Computed values

MS-PBEl run on LiHClBr (space group Cm) finished: unit cell volume (Z = 2) = 202.3 Å³, volume per atom = 25.28 Å³